Computed values

formula  space group  system  theory  result
In$_{2}$S$_{3}$ (indium sulphide)  I4$_{1}$/amd  (001) surface, outermost layer 2 S, subsurface 2 In, 2 S and In  r2SCAN meta-GGA  surface formation energy 0.26 J m⁻²
monoclinic dysprosium orthoniobate  -  temp. 300 K  r2SCAN meta-GGA  cubic-to-harmonic force ratio in percent at classical thermal displacements 14; four-phonon scattering as a percentage of all scattering of heat-carrying phonons 7; coherence contribution to lattice thermal conductivity in percent 8
ScIrGa  Pnma  -  r2SCAN meta-GGA  ħω_p (intraband, unscreened) 3.93 eV; lowest bare plasma energy over all polarisations 2.53 eV; lowest plasmon energy 15.72 eV; percentage of solar radiation absorbed by an opaque slab 41 %; T$_{lum}$ (film thickness 10 nm) 25 %; hyperbolic window width 0.00 eV
Ba$_{5}$Ga$_{2}$Sn  I4/mcm  -  r2SCAN meta-GGA  Ga atomic magnetic moment μ(Ga) 0.05 Bohr magnetons
BaSr2Ga  P4/mmm  -  r2SCAN meta-GGA  N_5d(E$_{F}$) of Ba in states/(eV·Ba atom) 0.70; N_4d(E$_{F}$) of Sr in states/(eV·Sr atom) 0.36; N_4s(E$_{F}$) of Ga in states/(eV·Ga atom) 0.026; N_4p(E$_{F}$) of Ga in states/(eV·Ga atom) 0.60
SrSiP$_{2}$  I$\bar{4}$2d  -  r2SCAN meta-GGA  V$_{zz}$(Sr) 5.35 ×10²¹ V/m²; electric field gradient asymmetry η at the strontium nucleus 0.00; absolute value of the nuclear quadrupole coupling constant of strontium 39.4 MHz; maximum strontium nuclear quadrupole resonance (NQR) frequency 6.57 MHz; V$_{zz}$(Si) 2.57 ×10²¹ V/m²; electric field gradient asymmetry η at the silicon nucleus 0.00
RbZnAuS$_{2}$  Cmme  -  r²SCAN+rVV10  first-neighbor distance r(Au–S) 2.33 angstrom; first-neighbor distance r(Zn–S) 2.37 angstrom; first-neighbor distance r(Rb–S) 3.43 angstrom
SnP$_{2}$N$_{4}$  Cmm2  -  r²SCAN shifted to the HSE06 gap  refractive index n$_{a}$ at 589 nm 2.28; refractive index n$_{b}$ at 589 nm 2.32; refractive index for 589 nm light polarised parallel to the c-axis 2.27
V$_{3}$MnB$_{8}$  P6/mmm  -  r2SCAN meta-GGA  average volume per atom 7.8 Å³ per atom
CuGa$_{2}$AsTe$_{2}$  I$\bar{4}$m2  -  PET-MAD-S 1.6 (machine-learned potential)  min. optical phonon freq. at Γ (imag. as negative) 58.47 cm-1; average lattice thermal conductivity at room temperature 12.02 W/m-K; κ$_{ph}$(300 K) perpendicular to the c axis 13.55 W/m-K; lattice thermal conductivity parallel to c (300 K) 8.962 W/m-K; κ$_{l}$,avg (300 K, no isotope scattering) 12.36 W/m-K
cubic YN(100) on a TiO$_{2}$(100) (P4$_{2}$/mnm) substrate  -  -  r²SCAN+rVV10 with HSE06 band edges  VBO (YN relative to TiO$_{2}$) 2.87 eV; CBO (YN relative to TiO$_{2}$) 0.557 eV
Na$_{3}$CeRh$_{2}$Se$_{6}$  C2/m  -  r2SCAN meta-GGA  mean Na Bader volume 9.8 Å³; mean Ce Bader volume 20.3 Å³; mean Rh Bader volume 16.0 Å³; mean Se Bader volume 31.2 Å³